Computed values

1. Zr5BN4 (I4/m), Ta(Zr) (next to 1 B and 5 N), 1 in 15: r²SCAN+D3(BJ)-ATM substitution energy 1.55 eV
2. TiPdSi (Pnma), Ga(Si), 1 in 16: r²SCAN+D3(BJ)-ATM substitution energy 0.82 eV
3. CoAl6Si2 (P31m), In(Si), 1 in 12: PBEsol (remark: doubtful) substitution energy 0.89 eV
4. ilmenite-type ZnGeO3 (R-3), Pd substituting for Zn, 1 in 8: HSE06 (remark: doubtful: it includes the strain energy of another functional's geometry) substitution energy 3.20 eV
5. Ta5Nb2MoC8 (C2/m), Sc substituting for Ta (site 1 of 4), 1 in 10: HSE06 (remark: doubtful: it includes the strain energy of another functional's geometry) substitution energy -0.85 eV
6. SrPd2GaSi (P4/nmm), Sb(Si), 1 in 8: MS-PBEl (remark: doubtful: it includes the strain energy of another functional's geometry) substitution energy -0.36 eV
7. CaCuO2 (P4/mmm), Te substituting for Cu, 1 in 8: PET-MAD-S 1.6 (machine-learned potential) substitution energy 1.39 eV
8. TaCr2 (Fd-3m), Co substituting for Ta, 1 in 8: TM (remark: doubtful: it includes the strain energy of another functional's geometry) substitution energy 1.72 eV